DFT results

Cd3Zn2STe4 [Imm2] / Stillinger-Weber (force field) / frequency of the lowest Γ-point optical mode (negative values denote imaginary frequencies): 43.02 cm^-1